According to PBEsol+DMFT, Ta3NbW4 (space group I4mm) has an electronic heat capacity coefficient γ of 11.560 mJ/(mol K²).